We ran PBEsol on monoclinic Ho2Re2C3 (holmium rhenium carbide) (C2/m, monoclinic) and found that its atomic volume is 13.7 A^3/atom. When V3Pd6Pt2 (P-1) is calculated with r2SCAN, the atomic volume is 14.6 A^3/atom.